DFT results

Q: What does Eliashberg theory (on r²SCAN's linear response, with PBEsol's spin-orbit correction) give for Pd5SnTe2 (I4/mmm, tetragonal)?
A: The r2SCAN electronic specific heat coefficient γ, including any spin-orbit correction is 9.22 mJ/(mol K²), the superconducting transition temperature from anisotropic Eliashberg theory in r2SCAN, including any correction for spin-orbit coupling is 0.0 K, the λ is 0.32, the superconducting transition temperature from isotropic Eliashberg theory is 0.0 K, the λ⟨ω²⟩ (r2SCAN, with any SOC correction) is 54 meV² and the α²F-weighted log-average phonon energy from r2SCAN, including any correction for SOC is 10.5 meV.